First-principles data

* HfTi4Ta4W (P4/m, #83): r²SCAN conventional cell volume (10 atoms) 177.9 Å³
* Sr6GeO8 (Fm-3m, #225): GGA-PBEsol conventional cell volume (Z = 4) 988.9 Å³
* SrNi2TeO6 (R3, #146): r2SCAN+U conventional cell volume (hexagonal axes, Z = 3) 349.8 Å³
* Nb2Co2GaSb (I-42d): HSE conventional cell volume 386.0 Å³, number of formula units Z 4